Simulation summary

crystal  symmetry  method  remark  result
Sc₆TeO₁₂  R3̄, #148  DFT-PBEsol  -  volume of the conventional unit cell (hexagonal axes) 640.8 Å³; number of formula units Z 3
Ge₅Si  P2₁/m, #11  DFT-HSE06  -  volume of the conventional unit cell 268.9 Å³; number of formula units Z 2; volume per atom 22.41 Å³
Zn₅Ni₄Y₂  Fmmm, #69  DFT-r2SCAN  -  volume of the conventional unit cell (Z = 4) 690.4 Å³
CrBiCaO₅  Pbca, #61  r2SCAN+U  -  volume of the conventional unit cell 933.8 Å³; number of formula units Z 8
Sn₄Ba₈S₁₅  Pca2₁, #29  revPBE+D3  -  volume of the conventional unit cell (Z = 8) 6070 Å³
Zn4OS3  P-43m  DFT-PBEsol  -  volume of the conventional unit cell (8 atoms) 137.3 Å³; volume per atom 17.16 Å³
Zr2Ir3Si  R-3m  DFT-r2SCAN  -  volume of the conventional unit cell (hexagonal axes, 18 atoms) 290.9 Å³
PuTlCsO₄  Imma, #74  DFT-r2SCAN  -  volume of the conventional unit cell (Z = 4) 601.7 Å³
Ga₄In₂PSb₅  P3m1, #156  DFT-r2SCAN  -  volume of the conventional unit cell 352.0 Å³; number of atoms in the cell 12; volume per atom 29.33 Å³
Al₅NiIrRu₃  P4mm, #99  DFT-r2SCAN  -  volume of the conventional unit cell (10 atoms) 130.1 Å³
LuBO3  Pmmn  DFT (LDA)  -  volume of the conventional unit cell 112.4 Å³; number of formula units Z 2; volume per atom 11.24 Å³
Er₂Ba₃P₄S₁₆  Pbcn, #60  BEEF-vdW  -  volume of the conventional unit cell 2600 Å³; number of formula units Z 4
Zn₁₅SrS₁₆  Pm, #6  DFT-PBEsol  -  volume of the conventional unit cell 638.4 Å³; number of formula units Z 1; volume per atom 19.95 Å³
FeV₂NbTi₂  C2/m, #12  DFT-HSE06  -  volume of the conventional unit cell 177.9 Å³; number of formula units Z 2; volume per atom 14.83 Å³
ordered PbSe₀.₅Te₀.₅  R3̄m, #166  PET-OMat-S (machine-learned potential)  -  volume of the conventional unit cell (hexagonal axes, 24 atoms) 783.4 Å³
Pd₃Cs₂S₄  Fmmm, #69  r2SCAN+rVV10  -  volume of the conventional unit cell (36 atoms) 933.1 Å³
Ga₂AgAsSe₂  I4̄m2, #119  r2SCAN+D4  -  volume of the conventional unit cell (12 atoms) 286.9 Å³
Al₄RhCu₃  Cmmm, #65  PET-OMat-S (machine-learned potential)  -  volume of the conventional unit cell (Z = 2) 213.1 Å³
Fe6IrPt  P4/mmm  DFT-r2SCAN  -  volume of the conventional unit cell 103.0 Å³; number of atoms in the cell 8
Hg4SiSe6  Cc  r2SCAN+rVV10  -  volume of the conventional unit cell (Z = 4) 1161 Å³
MnLiPO₄  Pnma, #62  PW91  -  volume of the conventional unit cell (Z = 4) 308.4 Å³
AlB2N3  C2/m  DFT (LDA)  -  volume of the conventional unit cell (Z = 4) 232.1 Å³
ilmenite SnMgO₃  -  PET-OMat-S (machine-learned potential)  -  volume of the conventional unit cell (hexagonal axes, Z = 6) 352.0 Å³; volume per atom 11.73 Å³
GaZnAgCu  P4mm, #99  DFT-r2SCAN  -  volume of the conventional unit cell (Z = 1) 58.12 Å³
MgCs₂C₂O₆  R3̄m, #166  DFT-r2SCAN  doubtful: it relaxed to a cell whose proportions differ from the given one's by over 8%  volume of the conventional unit cell (hexagonal axes, Z = 3) 516.9 Å³
Tl₂MgSiSe₄  I4̄2m, #121  DFT-HSE06  -  volume of the conventional unit cell 435.0 Å³; number of atoms in the cell 16; volume per atom 27.19 Å³
GaSc₆N₇  R3̄m, #166  PET-OMAD-S+D3(BJ) (machine-learned potential)  -  volume of the conventional unit cell (hexagonal axes) 445.4 Å³; number of atoms in the cell 42
Ag4BrF2  P4/mmm  r2SCAN+rVV10  -  volume of the conventional unit cell (Z = 1) 123.1 Å³
IrMo₇  I4/mmm, #139  PET-OMat-S (machine-learned potential)  -  volume of the conventional unit cell (Z = 2) 250.5 Å³
HfSiO₄  Cmmm, #65  DFT-PBEsol  -  volume of the conventional unit cell 121.2 Å³; number of atoms in the cell 12; volume per atom 10.10 Å³
Ce5P4S  Immm  DFT-HSE06  doubtful  volume of the conventional unit cell 522.9 Å³; number of atoms in the cell 20
NbTeO5  P1  DFT-r2SCAN  -  volume of the conventional unit cell 175.0 Å³; number of atoms in the cell 14; volume per atom 12.50 Å³